First-principles data

| formula | symmetry | theory | result |
|---|---|---|---|
| Rh3IrW2O12 | Cmm2 | r2SCAN+U | conventional cell volume 390.2 Å³; number of formula units Z 2; volume per atom 10.84 Å³ |
| HgZnSSe | P3m1 | Stillinger-Weber (force field) | conventional cell volume (4 atoms) 95.07 Å³ |